Formula, Symmetry, System, Method, Cu solution energy E_sol [eV], ΔH_sol(Cu) at saturation [eV], Relaxation volume of the Cu solute [Å3], Enthalpy of solution at saturation relative to that from the pure element [eV]
ReOs3, "P6_3/mmc, no. 194", Cu in dilute solid solution, DFT (r2SCAN), 1.17, 1.17, -1.7, 0.00